{"compound": "monazite SmPO4", "method": "r2SCAN meta-GGA", "stiffness matrix element C46 [GPa]": -14.7}
{"compound": "ordered AgGa0.75Al0.25", "space_group": "C2/m", "method": "r2SCAN meta-GGA", "stiffness matrix element C44 [GPa]": 10.9, "stiffness matrix element C55 [GPa]": 33.8, "stiffness matrix element C66 [GPa]": 15.1, "stiffness matrix element C15 [GPa]": 13.2, "stiffness matrix element C25 [GPa]": -4.7, "stiffness matrix element C35 [GPa]": 0.1}
{"compound": "Cr3Se2S2", "space_group": "C2/m", "method": "r2SCAN meta-GGA", "stiffness matrix element C44 [GPa]": 46.3, "stiffness matrix element C55 [GPa]": 45.3, "stiffness matrix element C66 [GPa]": 23.5, "stiffness matrix element C15 [GPa]": -10.0, "stiffness matrix element C25 [GPa]": 4.4, "stiffness matrix element C35 [GPa]": -2.2}
{"compound": "titanium iron aluminum silicide (Ti3FeAl3Si2)", "space_group": "P-62m", "method": "r2SCAN meta-GGA", "stiffness matrix element C11 [GPa]": 225, "stiffness matrix element C12 [GPa]": 91.0, "stiffness matrix element C13 [GPa]": 86.8, "stiffness matrix element C33 [GPa]": 211, "stiffness matrix element C44 [GPa]": 109}
{"compound": "HoS", "space_group": "Fm-3m", "method": "r2SCAN meta-GGA", "stiffness matrix element C11 [GPa]": 266, "stiffness matrix element C12 [GPa]": 29.0, "stiffness matrix element C44 [GPa]": 25.4}
{"compound": "Ba4SnF10", "space_group": "I4/m", "method": "r2SCAN meta-GGA", "stiffness matrix element C16 [GPa]": 0.5}
{"compound": "Sb2AsS2", "space_group": "C2/m", "method": "r2SCAN+rVV10", "stiffness matrix element C46 [GPa]": -1.8}
{"compound": "CuFeP2O7", "space_group": "P1", "method": "r2SCAN+U", "stiffness matrix element C44 [GPa]": 69.3, "stiffness matrix element C55 [GPa]": 51.1, "stiffness matrix element C66 [GPa]": 66.7, "stiffness matrix element C14 [GPa]": -6.9, "stiffness matrix element C15 [GPa]": 15.5, "stiffness matrix element C16 [GPa]": 18.5}
{"compound": "C12H26Cl4N2O2Pt", "space_group": "P-1", "method": "r2SCAN+rVV10", "stiffness matrix element C11 [GPa]": 13.6, "stiffness matrix element C12 [GPa]": 5.0, "stiffness matrix element C13 [GPa]": 9.5, "stiffness matrix element C22 [GPa]": 21.0, "stiffness matrix element C23 [GPa]": 4.8, "stiffness matrix element C33 [GPa]": 23.1}
{"compound": "intermetallic MgGaAl4", "space_group": "Cmmm", "method": "r2SCAN meta-GGA", "stiffness matrix element C11 [GPa]": 118, "stiffness matrix element C12 [GPa]": 59.6, "stiffness matrix element C13 [GPa]": 64.1, "stiffness matrix element C22 [GPa]": 109, "stiffness matrix element C23 [GPa]": 39.9, "stiffness matrix element C33 [GPa]": 117}
{"compound": "intermetallic LaCu2Ga", "space_group": "R-3m", "method": "r2SCAN meta-GGA", "stiffness matrix element C11 [GPa]": 148, "stiffness matrix element C12 [GPa]": 57.8, "stiffness matrix element C13 [GPa]": 53.7, "stiffness matrix element C33 [GPa]": 105, "stiffness matrix element C44 [GPa]": 15.1, "stiffness matrix element C14 [GPa]": -3.1}
{"compound": "strontium palladium copper germanide (Sr2Pd3CuGe4)", "space_group": "P-4m2", "method": "r2SCAN meta-GGA", "stiffness matrix element C11 [GPa]": 142, "stiffness matrix element C12 [GPa]": 48.2, "stiffness matrix element C13 [GPa]": 77.0, "stiffness matrix element C33 [GPa]": 124, "stiffness matrix element C44 [GPa]": 36.5, "stiffness matrix element C66 [GPa]": 21.2}
{"compound": "calcium silver zinc nitride (Ca2AgZnN)", "space_group": "P21/m", "method": "r2SCAN meta-GGA", "stiffness matrix element C46 [GPa]": 6.9}
{"compound": "calcium silver tin nitride (Ca4AgSnN2)", "space_group": "Amm2", "method": "r2SCAN meta-GGA", "stiffness matrix element C44 [GPa]": 27.0, "stiffness matrix element C55 [GPa]": 23.3, "stiffness matrix element C66 [GPa]": 28.7}
{"compound": "In3AsTeSe2", "space_group": "Cm", "method": "r2SCAN+rVV10", "stiffness matrix element C44 [GPa]": 19.6, "stiffness matrix element C55 [GPa]": 17.2, "stiffness matrix element C66 [GPa]": 11.5, "stiffness matrix element C15 [GPa]": -0.1, "stiffness matrix element C25 [GPa]": 5.5, "stiffness matrix element C35 [GPa]": -6.6}
{"compound": "titanium molybdenum nickel phosphide (TiMo2NiP4)", "space_group": "P-3m1", "method": "r2SCAN meta-GGA", "stiffness matrix element C11 [GPa]": 285, "stiffness matrix element C12 [GPa]": 113, "stiffness matrix element C13 [GPa]": 140, "stiffness matrix element C33 [GPa]": 368, "stiffness matrix element C44 [GPa]": 164, "stiffness matrix element C14 [GPa]": 0.7}